DFT results

Formula; Space group; Theory; Result
Hf₄CN; I4₁md; DFT (r2SCAN); "interband ε2 at 0.5 eV 31; interband ε2 at 0.75 eV 18; interband ε2 at 1 eV 19; interband ε2 at 1.25 eV 16; interband ε2 at 1.5 eV 16; interband ε2 at 2 eV 13"
Ca2AgZn4Al3; P-4m2; DFT (r2SCAN); "interband ε2 at 3 eV 12; interband ε2 at 5 eV 4.8"
Sc3HfAl8; P3m1; DFT (r2SCAN); "interband ε2 at 0.5 eV 71; interband ε2 at 0.75 eV 43; interband ε2 at 1 eV 41; interband ε2 at 1.25 eV 30; interband ε2 at 1.5 eV 27; interband ε2 at 2 eV 29"
Mg₆PtCu₂; Immm; DFT (r2SCAN); "interband ε2 at 3 eV 6.7; interband ε2 at 5 eV 3.1"
CaBi(AsO₄)₂; I-4; DFT (r2SCAN); "interband ε2 at 3 eV 1.3; interband ε2 at 5 eV 1.8"
WCoRuIr; Pmmm; DFT (r2SCAN); "interband ε2 at 0.5 eV 67; interband ε2 at 0.75 eV 56; interband ε2 at 1 eV 59; interband ε2 at 1.25 eV 64; interband ε2 at 1.5 eV 64; interband ε2 at 2 eV 53"
MgPd₂Zn₂; P4/mbm; DFT (r2SCAN); "interband ε2 at 0.5 eV 40; interband ε2 at 0.75 eV 34; interband ε2 at 1 eV 21; interband ε2 at 1.25 eV 13; interband ε2 at 1.5 eV 11; interband ε2 at 2 eV 13"
Sc₂Rh₅B₂P; P4/mbm; DFT (r2SCAN); "interband ε2 at 0.5 eV 34; interband ε2 at 0.75 eV 33; interband ε2 at 1 eV 23; interband ε2 at 1.25 eV 22; interband ε2 at 1.5 eV 22; interband ε2 at 2 eV 20"
La₂IrCu; P2₁/m; DFT (r2SCAN); "interband ε2 at 3 eV 14; interband ε2 at 5 eV 8.4"
Ti₃CSe₃; P2₁/m; DFT (r2SCAN); "interband ε2 at 3 eV 9.9; interband ε2 at 5 eV 9.9"
Zr₉Al₄O₃; P6₃/mmc; DFT (r2SCAN); "interband ε2 at 0.5 eV 42; interband ε2 at 0.75 eV 42; interband ε2 at 1 eV 33; interband ε2 at 1.25 eV 30; interband ε2 at 1.5 eV 28; interband ε2 at 2 eV 22"
MgPtZn2; I4/mmm; DFT (r2SCAN); "interband ε2 at 3 eV 15; interband ε2 at 5 eV 6.4"
TiCu₉; C2/m; DFT (r2SCAN); "interband ε2 at 0.5 eV 62; interband ε2 at 0.75 eV 62; interband ε2 at 1 eV 44; interband ε2 at 1.25 eV 36; interband ε2 at 1.5 eV 33; interband ε2 at 2 eV 30"
IrPd₄Al₅; P4/mmm; DFT (r2SCAN); "interband ε2 at 0.5 eV 76; interband ε2 at 0.75 eV 24; interband ε2 at 1 eV 11; interband ε2 at 1.25 eV 11; interband ε2 at 1.5 eV 6.0; interband ε2 at 2 eV 4.7"
CaLaPd₂Pt₆B₂; P6/mmm; DFT (r2SCAN); "interband ε2 at 3 eV 13; interband ε2 at 5 eV 6.3"
RhAl₂; Fd-3m; DFT (r2SCAN); "interband ε2 at 0.5 eV 37; interband ε2 at 0.75 eV 26; interband ε2 at 1 eV 10; interband ε2 at 1.25 eV 13; interband ε2 at 1.5 eV 23; interband ε2 at 2 eV 25"